DFT results

orthorhombic YInTe3 (Cmc21) / HSE06+D3 (remark: with a line 84% as strong at 141 cm⁻¹) / wavenumber of the most intense infrared band calculated with HSE06: 162 cm-1